Calculated properties

| formula | space group | case | theory | remark | result |
|---|---|---|---|---|---|
| CrRu₃Si₂ | No. 164 | double counting: fixed, bands: r2scan, kelvin: 600 | r2SCAN+DMFT at 600 K with a fixed double counting, paramagnetic | - | paramagnet's largest lasting local moment along one axis by DMFT 2.42 μB; largest instantaneous local moment along one axis by DMFT 2.85 μB |
| Si(110) with a Pt₅Ga₃ overlayer | - | - | r²SCAN | - | interface energy -0.83 J/m² |
| Sr₈N₄S | No. 216 | temperature: 300 K | r2SCAN+rVV10 | - | frequency below which heat is carried (50%) 37 cm-1; frequency below which heat is carried (90%) 119 cm-1 |
| Sc4IrCu2Al | R-3m | - | r²SCAN | - | theoretical band gap 0.00 eV |
| HfZn₂Al | No. 123 | - | PBEsol | - | net magnetic moment 0.00 μB/atom |
| K3Co2BiO6 | C2/m | - | PBEsol | not the ground state | volume 13.3 Å³/atom |
| Rb2KBiF6 | Fm-3m | holes | r2SCAN with spin–orbit coupling | - | Seebeck coefficient at 300 K (doping 1e+18 per cm³) 720 μV/K; Seebeck coefficient at 300 K (doping 1e+19 per cm³) 522 μV/K; Seebeck coefficient at 300 K (doping 1e+20 per cm³) 325 μV/K; Seebeck coefficient at 300 K (doping 1e+21 per cm³) 140 μV/K |
| NaSnP | No. 186 | temperature: 600 K | r2SCAN+rVV10 | - | median free path (heat carriers) 11 nm; median speed (heat carriers) 2.0 km/s; median lifetime (heat carriers) 5.3 ps |
| Rb₄Au₆S₅ | No. 190 | - | r2SCAN+rVV10 | - | nearest neighbours (Au–S) 2.31 Å; nearest neighbours (Rb–S) 3.25 Å |
| CoGaCr4S8 | F-43m | - | HSE06 | - | electronic permittivity 9.91; refractive index 3.15; birefringence 0.000; reflectance below the gap 0.268; electronic polarisability 43.9 Å³ per formula unit |
| CeScS₃ | No. 62 | - | r²SCAN | - | electron mass (along a) 15 m_e; electron mass (along c) 20 m_e; electron mass (along b) 20 m_e |
| Cu₄Ag₃ | No. 139 | - | r²SCAN | - | absorption of a small sphere in water (400 to 700 nm) 30 μm²/μm³; absorption of a small sphere in water (700 to 1350 nm) 0.97 μm²/μm³ |
| KSr₂IO₆ | No. 14 | - | r²SCAN | - | hole mass (normal to the ab plane) 6.1 m_e; hole mass (along b) 6.7 m_e; hole mass (along a) 13 m_e |
| CdZn2S2Te | Imm2 | - | PET-MAD-S 1.6 (machine-learned potential) | - | lowest optical phonon at the zone centre (negative if imaginary) 46.16 cm⁻¹; mean lattice thermal conductivity at 300 K 6.328 W/(m K); mean lattice thermal conductivity at 300 K with a single isotope of each element 6.530 W/(m K) |
| C8H8O2 | P-1 | - | r2SCAN+rVV10 | - | mean Bader basin volume (C) 9.7 Å³; mean Bader basin volume (H) 6.1 Å³; mean Bader basin volume (O) 16.4 Å³ |
| MnAlGe | Amm2 | - | r²SCAN | - | states at the Fermi level per eV per atom of its element (Mn 3d) 0.30; states at the Fermi level per eV per atom of its element (Al 3p) 0.14; states at the Fermi level per eV per atom of its element (Ge 4s) 0.051; states at the Fermi level per eV per atom of its element (Ge 4p) 0.23 |